* orthorhombic InGa in Cmmm: r2SCAN+D3(BJ) cell volume 86.72 Å³, number of formula units Z 2, volume per atom 21.68 Å³
* BiCuCl4 in P4122: DFT-r2SCAN conventional cell volume (Z = 4) 646.8 Å³
* monoclinic MgSb2Se4 in C2/m: r2SCAN+rVV10 cell volume V (28 atoms) 748.4 Å³, volume per atom 26.73 Å³
* hexagonal Cs2NaSb in P63/mmc: r2SCAN+rVV10 volume of the conventional unit cell 355.2 Å³, number of formula units Z 2